Simulation summary

Within r²SCAN+rVV10, C$_{37}$H$_{28}$O$_4$ (I-4, No. 82) is found to have a unit cell volume of 1414 Å³ and a number of formula units Z of 2.